Computed values

Compound, Symmetry, Method, Cell volume V (Z = 2) [Å³]
InGa2PBi2, I-4m2, PET-MAD-S 1.6 (machine-learned potential), 356.4